Calculated properties

Au<sub>6</sub>TaSb (P4/mmm, no. 123) by r2SCAN => unit cell volume (8 atoms) 149.5 Å³
SnTi<sub>2</sub>Ba<sub>3</sub>O<sub>9</sub> (Amm2, no. 38) by rigid-ion Morse (force field) (remark: doubtful) => unit cell volume 396.6 Å³, number of formula units Z 2, volume per atom 13.22 Å³
Mo<sub>2</sub>Zr<sub>2</sub>Si (P-1, no. 2) by r2SCAN => cell volume V 1266 Å³, number of atoms in the cell 70
fergusonite lanthanum niobate by r2SCAN => cell volume V 335.7 Å³, number of formula units Z 4
Bi12OsO20 (I23) by r2SCAN => unit cell volume (Z = 2) 1074 Å³, volume per atom 16.28 Å³
NiTa<sub>3</sub> (Pm-3n, no. 223) by MACE-MPA-0 (machine-learned potential) => conventional cell volume (Z = 2) 129.1 Å³, volume per atom 16.13 Å³
ZnHgTe<sub>2</sub> (R3m, no. 160) by PBEsol => volume of the conventional unit cell (hexagonal axes) 373.3 Å³, number of formula units Z 3, volume per atom 31.11 Å³
Sn<sub>3</sub>PtO<sub>5</sub> (C2/c, no. 15) by r2SCAN+rVV10 => unit cell volume 1912 Å³, number of formula units Z 16
LiNa<sub>4</sub>F<sub>5</sub> (I4/mmm, no. 139) by PET-MAD-S 1.6 (machine-learned potential) => unit cell volume (20 atoms) 229.7 Å³
HgEuKSe<sub>3</sub> (Cmcm, no. 63) by r2SCAN+rVV10 => volume of the conventional unit cell 692.2 Å³, number of formula units Z 4, volume per atom 28.84 Å³
La2YGe (P4/mmm) by r2SCAN+SOC => unit cell volume (4 atoms) 111.6 Å³
MnCaSb<sub>2</sub> (P4/nmm, no. 129) by r2SCAN => conventional cell volume 209.1 Å³, number of formula units Z 2
GaScY (P4/nmm, no. 129) by SCAN => cell volume (Z = 2) 142.9 Å³, volume per atom 23.81 Å³
BaPbHf2O6 (Pmm2) by PBEsol => volume of the unit cell (Z = 1) 141.6 Å³
Re<sub>4</sub>GdSi<sub>2</sub> (Pnnm, no. 58) by r2SCAN => unit cell volume 225.0 Å³, number of atoms in the cell 14, volume per atom 16.07 Å³
GaScO<sub>3</sub> (R-3, no. 148) by HSE06+D3 => unit cell volume (hexagonal axes, 30 atoms) 311.7 Å³